First-principles data

Within r2SCAN+U, SrCrCmZrO6 in R3m, #160 is found to have a distance to the next valence band of its spin of 0.10 eV.
Electrons in Bi2S3 in R-3c was studied in r2SCAN + SOC (remark: The undoped crystal's own electrons and holes change the coefficient by 10 μV/K or more up to 10¹⁸ per cm³ at 600 K and up to 10¹⁹ at 900 K, and the second set's often at heavier doping and lower temperature too. Those values, of which some even have their sign reversed, hang on the gap, and on giving electrons and holes the same relaxation time. r2SCAN usually makes a gap too narrow. HSE06 gives these bands a gap of 0.86 eV), where its highest power factor over relaxation time (300 K) equals 16 ×10¹⁰ W/(m K² s), its highest power factor over relaxation time (600 K) equals 37 ×10¹⁰ W/(m K² s) and its highest power factor over relaxation time (900 K) equals 48 ×10¹⁰ W/(m K² s).
ZrTiN2 in P4/mmm (at 600 K) was studied in DFT-r2SCAN, where its cubic forces at classical thermal displacements percent of harmonic equals 18, its four phonon percent of heat carrying phonons scattering equals 15 and its tunnelling percent of conductivity equals 3.
Within DFT-HSE06, Cs2AgF4 in Cmce is found to have a theoretical band gap of 2.4 eV. In experiments on Cs2AgF4 (phase not stated), the optical gap is 2.2 eV (optical absorption).
silver titanium fluoride (AgTiF6) in P-1, #2 (for T = 300 K) was studied in DFT-r2SCAN, where its frequency below which heat is carried in 100 nm grains (50%) equals 53 cm-1 and its frequency below which heat is carried in 100 nm grains (90%) equals 436 cm-1.
Within r2SCAN+rVV10, SiAlOxNy glass (Si:Al = 93:7, O:N = 39:61) (remark: a learned potential made the glass; this method failed its lab check; its conductivities tend to be low) is found to have a Allen-Feldman thermal conductivity at 300 K of 1.23 W/(m K) and a thermal diffusivity at 300 K of 0.610 mm²/s.
Within a hydrogen-like model (on r2SCAN's band mass), Sn on In's site in InAlO3 in P63/mmc (remark: a hydrogen-like estimate) is found to have a defect's donor level, below the conduction-band bottom of 0.04 eV and a defect's deepest level, from the nearer band edge of 0.04 eV.
The (213) surface of Pd-Ag-Hg compound Pd2AgHg in I4/mmm, #139 was studied in DFT-r2SCAN, where its work function equals 4.6 eV.
ZnNaK2B5O10 in C2/c, #15 was studied in DFT-r2SCAN, where its field gradient Vzz (Zn) equals 2.44 ×10²¹ V/m², its field gradient's asymmetry (Zn) equals 0.85, its quadrupole coupling size (Zn) equals 7.19 MHz and its highest NQR line (Zn) equals 1.95 MHz.
The (0001) surface of lithium magnesium antimonide (LiMgSb) in P63mc, #186 was studied in r2SCAN+rVV10 (remark: may be polar), where its surface energy equals 0.6 J/m².
Within r2SCAN with HSE06 band edges, carbon replacing silicon in β-Si3N4 (in the growth limit that most favours this defect) is found to have a formation energy with Fermi level in mid gap of 4.34 eV.
Within DFT-HSE06, NaPdBr4 in P21/c is found to have a theoretical least direct gap of 1.52 eV.
bismuth magnesium indium oxide (BiMg2InO6) in R3, #146 was studied in HSE06 with spin-orbit coupling where it matters, at 300 K, where its density-of-states mass of the electrons in HSE06 equals 0.35 mₑ.
Within r2SCAN+rVV10, AuAgC4S4O12F12 in C2/c, #15 is found to have an exfoliation energy of 10.2 meV/Å², an exfoliation energy of 12 meV/atom and a layer ionisation energy of 6.54 eV.
strontium silver bismuth oxide (Sr2AgBiO6) in P21/c, #14 (for T = 600 K) was studied in DFT-r2SCAN, where its frequency below which heat is carried (50%) equals 43 cm-1 and its frequency below which heat is carried (90%) equals 136 cm-1.
USbTe in P4/nmm, #129 was studied in TM (remark: doubtful: it includes the strain energy of another functional's geometry), where its formation energy equals -0.7 eV per atom.